{"compound": "MgNaRbCl4", "space_group": "I4mm, No. 107", "method": "r²SCAN", "volume of the unit cell [Å³]": 375.3, "number of atoms in the cell": 14}